Simulation summary

NiPS$_3$ [R-3, no. 148] by r²SCAN+rVV10 shifted to the HSE06 gap => long-wavelength refractive index 2.64, high-frequency relative permittivity 6.99, index of refraction n for 589 nm light 2.86, long-wavelength Δn 0.490, 589 nm birefringence 0.643, Abbe coefficient 8.2
Cl$_8$Hg$_2$NiTl$_2$ [P-1, no. 2] by r²SCAN+U+rVV10 shifted to the HSE06 gap => long-wavelength refractive index 2.00, high-frequency relative permittivity 4.00, index of refraction n for 589 nm light 2.06, long-wavelength Δn 0.187, 589 nm birefringence 0.207, Abbe coefficient 24
C12H9FOS2 [P21] by r²SCAN+rVV10 shifted to the HSE06 gap => long-wavelength refractive index 1.89, high-frequency relative permittivity 3.56, index of refraction n for 589 nm light 1.98, long-wavelength Δn 0.269, 589 nm birefringence 0.349, Abbe coefficient 11
C$_{16}$H$_{14}$O$_2$ [P2$_1$, no. 4] by r²SCAN+rVV10 shifted to the HSE06 gap => long-wavelength refractive index 1.82, high-frequency relative permittivity 3.29, index of refraction n for 589 nm light 1.88, long-wavelength Δn 0.346, 589 nm birefringence 0.423, Abbe coefficient 15
TeO2F2 [P4/mmm] by r²SCAN+rVV10 shifted to the HSE06 gap => long-wavelength refractive index 1.53, high-frequency relative permittivity 2.34, index of refraction n for 589 nm light 1.55, long-wavelength Δn 0.069, 589 nm birefringence 0.081, energy at which direct absorption first reaches 1 per micrometre 3.75 eV
Cl$_6$K$_2$V [Immm, no. 71] by r²SCAN+U+rVV10 shifted to the HSE06 gap => long-wavelength refractive index 1.92, high-frequency relative permittivity 3.70, index of refraction n for 589 nm light 2.05, long-wavelength Δn 0.068, 589 nm birefringence 0.097, energy at which direct absorption first reaches 1 per micrometre 2.67 eV
C$_4$H$_{10}$CuIN$_2$ [C2/m, no. 12] by r²SCAN+rVV10 shifted to the HSE06 gap => long-wavelength refractive index 1.77, high-frequency relative permittivity 3.14, index of refraction n for 589 nm light 1.80, long-wavelength Δn 0.094, 589 nm birefringence 0.106, Abbe coefficient 36
C2H3KS3 [P21/c] by r²SCAN+rVV10 shifted to the HSE06 gap => long-wavelength refractive index 1.90, high-frequency relative permittivity 3.60, index of refraction n for 589 nm light 1.98, long-wavelength Δn 0.270, 589 nm birefringence 0.330, Abbe coefficient 14
BaCaF$_8$Hg$_2$ [I-4m2, no. 119] by r²SCAN shifted to the HSE06 gap => long-wavelength refractive index 1.63, high-frequency relative permittivity 2.65, index of refraction n for 589 nm light 1.65, long-wavelength Δn 0.006, 589 nm birefringence 0.007, Abbe coefficient 46
Ba$_3$MoO$_9$Ti$_2$ [C2/m, no. 12] by r²SCAN+U shifted to the HSE06 gap => long-wavelength refractive index 2.48, high-frequency relative permittivity 6.15, index of refraction n for 589 nm light 3.22, long-wavelength Δn 0.029, 589 nm birefringence 0.272, energy at which direct absorption first reaches 1 per micrometre 2.14 eV
Bi$_2$MgSe$_4$ [R-3m, no. 166] by r²SCAN+rVV10 shifted to the HSE06 gap => long-wavelength refractive index 3.46, high-frequency relative permittivity 12.0, index of refraction n for 589 nm light 4.36, long-wavelength Δn 0.062, 589 nm birefringence 0.245, energy at which direct absorption first reaches 1 per micrometre 1.77 eV
Ga$_2$NiS$_4$ [C2, no. 5] by r²SCAN shifted to the HSE06 gap => long-wavelength refractive index 2.41, high-frequency relative permittivity 5.82, index of refraction n for 589 nm light 2.60, long-wavelength Δn 0.122, 589 nm birefringence 0.170, energy at which direct absorption first reaches 1 per micrometre 2.59 eV
CrLiO$_4$Rb$_2$ [Fddd, no. 70] by r²SCAN+U shifted to the HSE06 gap => long-wavelength refractive index 1.71, high-frequency relative permittivity 2.92, index of refraction n for 589 nm light 1.75, long-wavelength Δn 0.042, 589 nm birefringence 0.022, energy at which direct absorption first reaches 1 per micrometre 2.54 eV
Ga$_3$Rb$_2$ [I4/mmm, no. 139] by r²SCAN shifted to the HSE06 gap => long-wavelength refractive index 3.93, high-frequency relative permittivity 15.4, index of refraction n for 589 nm light 4.75, long-wavelength Δn 0.415, 589 nm birefringence 0.236, energy at which direct absorption first reaches 1 per micrometre 0.87 eV
PaRbS$_3$ [Pm-3m, no. 221] by r²SCAN+rVV10 shifted to the HSE06 gap => long-wavelength refractive index 2.60, high-frequency relative permittivity 6.77, index of refraction n for 589 nm light 3.63, energy at which direct absorption first reaches 1 per micrometre 2.13 eV, calculated onset energy in excess of the band gap E$_g$ 0.00 eV, energy at which direct absorption first reaches 10 per micrometre 2.18 eV
LiBrF4 [C2/c] by r²SCAN shifted to the HSE06 gap => long-wavelength refractive index 1.66, high-frequency relative permittivity 2.75, index of refraction n for 589 nm light 1.69, long-wavelength Δn 0.233, 589 nm birefringence 0.250, Abbe coefficient 33